HfO2 in Pbcn, temperature: 300, grain: 20 / Boltzmann equation in PET-MAD, on a structure that the potential relaxed and DFT didn't / mean phonon thermal conductivity κ$_{ph}$ at room temperature from the Peierls-Boltzmann equation with a learned interatomic potential: 12.55 W m⁻¹ K⁻¹ / lattice thermal conductivity along the most conductive direction at room temperature from the Boltzmann transport equation with a machine-learned potential: 14.46 W m⁻¹ K⁻¹ / lowest directional lattice thermal conductivity at room temperature from the Boltzmann transport equation with a machine-learning interatomic potential: 8.76 W m⁻¹ K⁻¹ / lattice thermal conductivity anisotropy ratio κ$_{max}$/κ$_{min}$ at room temperature (BTE, machine-learned potential): 1.65 / average lattice thermal conductivity without isotope scattering at room temperature from the Boltzmann transport equation with a machine-learned interatomic potential: 12.60 W m⁻¹ K⁻¹ / average phonon broadening relative to mode frequency at room temperature from the BTE with a machine-learning force field: 1.40 %; vs experiment: HfO2 (phase not stated): thermal conductivity = 1.14 W/(m K) (298 to 698 K)
Li6TaTe4I3 in R3, temperature: 300 / Boltzmann equation in PET-MAD, on a structure that the potential relaxed and DFT didn't / mean phonon thermal conductivity κ$_{ph}$ at room temperature from the Peierls-Boltzmann equation with a learned interatomic potential: 1.20 W m⁻¹ K⁻¹ / lattice thermal conductivity along the most conductive direction at room temperature from the Boltzmann transport equation with a machine-learned potential: 1.26 W m⁻¹ K⁻¹ / lowest directional lattice thermal conductivity at room temperature from the Boltzmann transport equation with a machine-learning interatomic potential: 1.17 W m⁻¹ K⁻¹ / lattice thermal conductivity anisotropy ratio κ$_{max}$/κ$_{min}$ at room temperature (BTE, machine-learned potential): 1.08 / average lattice thermal conductivity without isotope scattering at room temperature from the Boltzmann transport equation with a machine-learned interatomic potential: 1.20 W m⁻¹ K⁻¹ / average phonon broadening relative to mode frequency at room temperature from the BTE with a machine-learning force field: 3.73 %
Cu2CdSnSe3S in Cm, temperature: 300 / Boltzmann equation in PET-MAD, on a structure that the potential relaxed and DFT didn't (remark: without scattering by electrons) / mean phonon thermal conductivity κ$_{ph}$ at room temperature from the Peierls-Boltzmann equation with a learned interatomic potential: 4.49 W m⁻¹ K⁻¹ / lattice thermal conductivity along the most conductive direction at room temperature from the Boltzmann transport equation with a machine-learned potential: 4.82 W m⁻¹ K⁻¹ / lowest directional lattice thermal conductivity at room temperature from the Boltzmann transport equation with a machine-learning interatomic potential: 4.29 W m⁻¹ K⁻¹ / lattice thermal conductivity anisotropy ratio κ$_{max}$/κ$_{min}$ at room temperature (BTE, machine-learned potential): 1.12 / average lattice thermal conductivity without isotope scattering at room temperature from the Boltzmann transport equation with a machine-learned interatomic potential: 4.53 W m⁻¹ K⁻¹ / κ$_{L}$ along a at room temperature (MLIP, BTE): 4.75 W m⁻¹ K⁻¹